Computed values

* rhombohedral UPt(11-20) in R-3m, #166, 8.5 Å film: PBEsol electronic DOS in a window of about ±0.2 eV centered on the Fermi energy 2.401 states/eV per atom, spin polarization near EF 30.35 %, maximum local spin moment 1.750 Bohr magnetons
* Sr4SeTe3 in Cmmm, on the lattice of Ba4SeTe3: CAM-B3LYP (remark: without LO-TO splitting) highest phonon wavenumber at q = 0 (without LO–TO splitting) 134 cm⁻¹
* Ca4Ir4Ru3Au in P2/m: LDA (remark: doubtful: it includes the strain energy of another functional's geometry) alloy formation enthalpy from the Imma parent compounds CaIrAu and CaIrRu -13.68 meV/atom
* B19 TiPt in Pmma, #51: SevenNet-l3i5 (machine-learned potential) enthalpy of formation -0.96 eV per atom
* orthorhombic BaAl4S7 in Pmn21, #31, S_Al defect, site 4b at 0.25 0.18 0.42, in the growth that favours it most: r2SCAN with HSE06 band edges (remark: further charges may be stable) E_f(q = +3, EF = E_VBM) -0.07 eV, E_f(q = +2, EF = E_VBM) 0.44 eV, E_f(q = +1, EF = E_VBM) 0.97 eV, E_f(q = 0, EF = E_VBM) 2.03 eV, E_f(q = -1, EF = E_VBM) 3.49 eV, E_f(q = -2, EF = E_VBM) 6.15 eV
* monoclinic C4H6CuN8 in P21/c, #14: r2SCAN+rVV10 and HSE06 maximum polar-mode LO frequency ωLO 3483 cm⁻¹
* cubic SrLaB12 in Fm-3m, #225: r2SCAN (remark: metallic, and in good metals electrons carry most of the heat) bulk-to-shear modulus ratio 1.28, P-wave velocity VP 9.16 km s⁻¹, shear-wave speed cs 5.67 km s⁻¹, average sound speed v_avg 6.25 km s⁻¹, Debye characteristic temperature 855 K, theoretical minimum κL 2.4 W/mK
* cubic Na3TeF in Pm-3m, #221, +1.5% biaxial strain in the (001) plane: PBEsol calculated minimum direct band gap 2.266 eV